Crystal	Method	Product λ⟨ω²⟩ of EPC constant and mean square phonon frequency in r2SCAN, with any SOC correction [meV²]	ω_log (r2SCAN, with any SOC correction) [meV]
NiAs-type TiAs	r2SCAN meta-GGA	200	21.5